First-principles data

compound; space group; system; expt.; theory; remark; result
orthorhombic YTiO3; -; -; -; revPBE; -; "elastic constant C33 276 GPa; elastic constant C44 63.6 GPa; elastic constant C66 87.6 GPa"
full-Heusler Ni2HfSn; Fm-3m; -; Debye temperature 280 K (Heusler); DFT (r2SCAN); -; "highest phonon frequency 196 cm-1; mean phonon frequency 128 cm-1; Debye temperature of the mean phonon frequency 246 K; widest phonon gap 12 cm-1; zero point energy 23.8 meV/atom; isochoric specific heat at 298 K 0.232 J/(g K)"
Y4MgCu5; P4/mmm, No. 123; -; -; DFT (r2SCAN); -; "width of hyperbolic range 0.00 eV; mean interband ε2 from 800 to 2500 nm 33"
SrIrF6; P-1; -; -; DFT (r2SCAN); -; "mean Bader basin volume (Sr) 16.5 Å³; mean Bader basin volume (Ir) 12.0 Å³; mean Bader basin volume (F) 12.4 Å³"
BaCo2AsP; I4mm, No. 107; -; -; DFT (r2SCAN); -; "interband ε2 (3 eV) 5.9; interband ε2 (5 eV) 7.0"
PbCd2NpO6; R3; -; -; DFT (r2SCAN); -; "energy above hull 52 meV/atom; cohesive energy 4.59 eV/atom; density 8.41 g/cm³; formation energy with spin-orbit coupling -1.950 eV/atom"
ordered Ge0.5Si0.5C; R3m, No. 160; -; -; hybrid DFT (HSE06); -; computed smallest direct gap 3.672 eV
ordered Cs0.75K0.25Se; Immm, No. 71; -; -; hybrid DFT (HSE06); -; "computed least direct gap 1.90 eV; computed band gap with spin-orbit coupling 1.70 eV"
Ca4InSi3; Pmm2, No. 25; -; -; DFT (r2SCAN); -; "reflectance (450 nm) 46 %; reflectance (550 nm) 41 %; reflectance (633 nm) 39 %; reflectance (650 nm) 39 %"
K2Mg2Si2O7; P-31m, No. 162; at a temperature of 300 K; -; DFT (r2SCAN); -; "frequency below which heat is carried (50%) 102 cm-1; frequency below which heat is carried (90%) 362 cm-1"
Re2GaC; R3m, No. 160; -; -; HISS; -; volume 12.1 Å³ per atom
CoPdO3; R-3, No. 148; -; -; r2SCAN+U; -; density 6.74 g/cm³
CoAlO3; C2/m; -; -; DFT (r2SCAN); -; net moment 0.00 μB per atom
TiV2Ir9; P4/mmm, No. 123; -; -; DFT (r2SCAN); -; "reflectance (450 nm) 69 %; reflectance (550 nm) 66 %; reflectance (633 nm) 66 %; reflectance (650 nm) 66 %"
GeO; Pca2_1, No. 29; As-on-Ge substitution, in the growth environment that most promotes this defect; -; r2SCAN+rVV10 with HSE06 band edges; further charges may be stable; "formation energy with Fermi level at valence band top (charge +1) 0.55 eV; formation energy with Fermi level at valence band top (charge 0) 2.10 eV; formation energy with Fermi level at valence band top (charge -1) 3.56 eV; formation energy with Fermi level at valence band top (charge -2) 5.39 eV; formation energy with Fermi level at valence band top (charge -3) 6.67 eV"
CaNd2Ta2N6; I4/mmm, No. 139; -; -; DFT (r2SCAN); 4f levels left out; computed band gap 0.20 eV
KEuP4O12; P2_1/c, No. 14; -; -; DFT (r2SCAN); -; elastic constant (C46) -16.5 GPa
Fe5Ni; Cmmm, No. 65; -; -; r2SCAN + SOC; -; "orbital moments (spins along b, Ni) 0.061 μB; orbital moments (spins along a, Ni) 0.064 μB"
CaZrV2O8; I-4m2; -; -; hybrid DFT (HSE06); -; "electronic permittivity 4.13; refractive index 2.03; birefringence 0.209; reflectance below the gap 0.116; electronic polarisability 18.4 Å³ per formula unit"
MoCr2Ni9; P4/mmm; -; -; DFT (r2SCAN); -; "interband ε2 (0.5 eV) 102; interband ε2 (0.75 eV) 69; interband ε2 (1 eV) 49; interband ε2 (1.25 eV) 43; interband ε2 (1.5 eV) 40; interband ε2 (2 eV) 39"
AgTi4(PO4)6; P-1, No. 2; -; -; DFT (r2SCAN); -; "energy above hull 12 meV/atom; cohesive energy 5.76 eV/atom; density 3.21 g/cm³"
farringtonite Mg3(PO4)2; -; electrons; -; r2SCAN + SOC; -; "Seebeck coefficient at 300 K (doping 1e+18 per cm³) -406 μV/K; Seebeck coefficient at 300 K (doping 1e+19 per cm³) -215 μV/K; Seebeck coefficient at 300 K (doping 1e+20 per cm³) -69 μV/K"
Bi3AsTe6; R3m; -; -; r2SCAN+rVV10; -; volume 33.2 Å³ per atom
TiFe6Al5; C2/m; -; -; DFT (r2SCAN); -; "largest spin moment within a sphere 2.03 μB; best other order less best altermagnet -26 meV per magnetic atom"